Calculated properties

formula  space group  method  result
Fe3NiN  Pm-3m  DFT (r2SCAN)  volume of the unit cell (5 atoms) 53.40 Å³
half-Heusler lithium zinc nitride  -  DFT (PBEsol)  volume of the unit cell 114.8 Å³; number of atoms in the cell 12; volume per atom 9.563 Å³
AlTi2VO8  I-4  DFT (PBE)  volume of the unit cell (24 atoms) 231.6 Å³
I₄MnNi  Imma, No. 74  r²SCAN+U  volume of the unit cell (Z = 4) 794.4 Å³; volume per atom 33.10 Å³
ordered Zr₄Al₀.₅In₀.₅  P4/m, No. 83  hybrid DFT (HSE06)  volume of the unit cell 222.5 Å³; number of atoms in the cell 10; volume per atom 22.25 Å³
Ga₄Hf₃Mo₂Ti₃  C2/m, No. 12  r²SCAN+SOC  volume of the unit cell 405.9 Å³; number of formula units Z 2
CrMoN₄Ru₂  P3̄m1, No. 164  SevenNet-0 (machine-learned potential)  volume of the unit cell 75.98 Å³; number of atoms in the cell 8; volume per atom 9.498 Å³
BaCaH₆K₂  P2₁/c, No. 14  DFT (r2SCAN)  volume of the unit cell (20 atoms) 410.8 Å³
ZnCo(HPO₃)₂·5H₂O  P1̄, No. 2  r²SCAN+U  volume of the unit cell 535.1 Å³; number of formula units Z 2
ordered InP₀.₂₅As₀.₇₅  Cm, No. 8  SevenNet-0 (machine-learned potential)  volume of the unit cell (16 atoms) 458.8 Å³
Au₃In₂Sn  C2/m, No. 12  DFT (PBEsol)  volume of the unit cell (12 atoms) 250.5 Å³
Nd3ZnO  Cmcm  DFT (r2SCAN)  volume of the unit cell (Z = 4) 470.0 Å³; volume per atom 23.50 Å³
AgCuIn₂  P6̄m2, No. 187  SOGGA  volume of the unit cell (4 atoms) 73.34 Å³; volume per atom 18.34 Å³
B1 lead telluride  -  SevenNet-l3i5 (machine-learned potential)  volume of the unit cell (Z = 4) 283.3 Å³; volume per atom 35.41 Å³
AuIn₂Sn₂  P3m1, No. 156  hybrid DFT (HSE06)  volume of the unit cell (5 atoms) 131.8 Å³; volume per atom 26.35 Å³
NaAgTe  P4/nmm  DFT (LDA)  volume of the unit cell 142.1 Å³; number of formula units Z 2
Cl₂IK₃  P3̄m1, No. 164  DFT (PBEsol)  volume of the unit cell (6 atoms) 205.5 Å³
BaFe6Co6B6  R-3m  DFT (r2SCAN)  volume of the unit cell (hexagonal axes) 605.9 Å³; number of atoms in the cell 57
MgNb2C  R3m  DFT (r2SCAN)  volume of the unit cell (hexagonal axes, 12 atoms) 192.4 Å³
GeMgNa₂S₄  I4̄2m, No. 121  hybrid DFT (HSE06)  volume of the unit cell (16 atoms) 332.2 Å³
wurtzite-derived zinc silicon nitride  -  DFT (LDA)  volume of the unit cell (16 atoms) 159.6 Å³
CeSiO₄ (cerium(IV) silicate)  I4₁/amd, No. 141  r²SCAN+rVV10  volume of the unit cell 302.6 Å³; number of formula units Z 4; volume per atom 12.61 Å³
MoO₄W  P4̄2₁m, No. 113  DFT (r2SCAN)  volume of the unit cell 133.2 Å³; number of formula units Z 2; volume per atom 11.10 Å³
SmAsO4  I41/a  DFT (r2SCAN)  volume of the unit cell (Z = 4) 295.7 Å³; volume per atom 12.32 Å³